Computed values

Task: estimate the r2SCAN result for Na3Cm2(BO3)3 (Amm2).
Answer: average Na Bader charge 0.89 e, mean net Bader charge per curium atom 2.19 e, average B Bader charge 2.39 e and average O Bader charge -1.58 e

Q: What does r²SCAN+U give for PuTlNaBr6 (P-31c)?
A: The average Na Bader charge is 0.88 e, the average Tl Bader charge is 0.75 e, the average Pu Bader charge is 2.12 e and the average Br Bader charge is -0.62 e.

Task: estimate the r2SCAN result for SnIn2Zn2 (P4/mbm).
Answer: average Zn Bader charge -0.12 e, average In Bader charge 0.19 e and average Sn Bader charge -0.14 e

Task: estimate the r2SCAN result for Ni3SnSe4 (C2).
Answer: average Ni Bader charge 0.43 e, average Sn Bader charge 1.10 e and average Se Bader charge -0.60 e